Crystal & Space group & Method & Result \\
\hline
SnSiC₂ & P4̄m2 & PET-OMAD-S (machine-learned potential) & conventional cell volume 51.53 Å³; number of formula units Z 1 \\
CsNbB₂O₆ & Pmn2₁ & SCAN & cell volume (20 atoms) 292.8 Å³ \\
HfTi3 & P63/mmc & r2SCAN+rVV10 & conventional cell volume 147.4 Å³; number of formula units Z 2 \\
La4CuO7 & C2/m & r2SCAN & unit-cell volume (Z = 2) 363.3 Å³ \\